First-principles data

K2InBiO [P2_1/m, no. 11] by HSE06 => calculated Eg 0.77 eV